Calculated properties

[r2SCAN] Li3OF (#161): total magnetic moment per atom = 0.00 μB/atom
[PBEsol] YNi2Pt3 (#65): total magnetic moment per atom = 0.03 μB/atom
[PBEsol] TiMoBe4 (F-43m): total magnetic moment per atom = 0.00 μB/atom
[r2SCAN] Cs2LuF5 (#8): total magnetic moment per atom = 0.00 μB/atom
[r2SCAN] Bi2FeSe4 (C2/m): total magnetic moment per atom = 0.00 μB/atom
[r2SCAN] Pb2OF4 (#15): total magnetic moment per atom = 0.00 μB/atom
[r2SCAN+U] MnMo2O4 (#10): total magnetic moment per atom = 0.00 μB/atom
[HSE06] double perovskite Ba2LuNbO6: total magnetic moment per atom = 0.00 μB/atom
[r2SCAN] Sc2TcAg (Fm-3m): total magnetic moment per atom = 0.00 μB/atom
[r2SCAN] ThPt5Sn (R-3m): total magnetic moment per atom = 0.00 μB/atom
[r2SCAN+U] Co2SiO4 (#227): total magnetic moment per atom = 0.86 μB/atom
[PBEsol] ThTc3C (#221): total magnetic moment per atom = 0.00 μB/atom
[r2SCAN] Ho3ScO6 (#148) (remark: 4f moments left out): total magnetic moment per atom = 0.00 μB/atom
[r2SCAN+rVV10] Br2·H2O (#63): total magnetic moment per atom = 0.00 μB/atom
[r2SCAN+rVV10] Hf3PdPt2Sn3 (#156): total magnetic moment per atom = 0.00 μB/atom
[LDA] K3Hg2Bi3 (#63): total magnetic moment per atom = 0.00 μB/atom